First-principles data

formula; space group; method; result
C9H11ClN6O2; P21; r2SCAN+rVV10; "minimum carbon–hydrogen bond distance d_min 1.08 Å; minimum carbon–oxygen bond distance d_min 1.21 Å; nearest-neighbour spacing d(N–N) 1.26 Å; minimum carbon–nitrogen bond distance d_min 1.32 Å; minimum carbon–chlorine bond distance d_min 1.81 Å"
Nb4GeB2P; P-6m2, No. 187; DFT (r2SCAN); "minimum niobium–boron bond distance d_min 2.26 Å; minimum niobium–phosphorus bond distance d_min 2.56 Å; minimum niobium–germanium bond distance d_min 2.72 Å"
LiAlSi2O6; C2/c; DFT (r2SCAN); "minimum silicon–oxygen bond distance d_min 1.59 Å; minimum aluminum–oxygen bond distance d_min 1.82 Å; minimum lithium–oxygen bond distance d_min 2.08 Å"
MgInGa6; P4/mmm, No. 123; DFT (r2SCAN); "nearest-neighbour spacing d(Ga–Ga) 2.93 Å; minimum magnesium–gallium bond distance d_min 2.93 Å; minimum indium–gallium bond distance d_min 2.99 Å"
ScCl4; C2/m, No. 12; r2SCAN+rVV10; "nearest-neighbour spacing d(Cl–Cl) 1.99 Å; minimum scandium–chlorine bond distance d_min 2.48 Å"
RbLi2ScSb2; P-3m1, No. 164; r2SCAN+rVV10; "minimum lithium–antimony bond distance d_min 2.67 Å; minimum lithium–scandium bond distance d_min 3.04 Å; minimum rubidium–antimony bond distance d_min 3.81 Å"
MgGa2S4; R-3m, No. 166; r2SCAN+rVV10; "minimum gallium–sulfur bond distance d_min 2.18 Å; minimum magnesium–sulfur bond distance d_min 2.53 Å"
HfSeS; P21/m; r2SCAN+rVV10; "minimum hafnium–sulfur bond distance d_min 2.54 Å; minimum hafnium–selenium bond distance d_min 2.66 Å"
RhPd6Pt; P4/mmm, No. 123; DFT (r2SCAN); "nearest-neighbour spacing d(Pd–Pd) 2.74 Å; minimum rhodium–palladium bond distance d_min 2.74 Å; minimum palladium–platinum bond distance d_min 2.76 Å"
MnTiSe4; P2/m, No. 10; r2SCAN+rVV10; "minimum manganese–selenium bond distance d_min 2.49 Å; minimum titanium–selenium bond distance d_min 2.53 Å"
Ti6Pd5Au; Cmmm, No. 65; DFT (r2SCAN); "minimum titanium–palladium bond distance d_min 2.77 Å; minimum titanium–gold bond distance d_min 2.82 Å"
Zr3Ni5; Cmcm, No. 63; DFT (r2SCAN); "nearest-neighbour spacing d(Ni–Ni) 2.36 Å; minimum zirconium–nickel bond distance d_min 2.53 Å"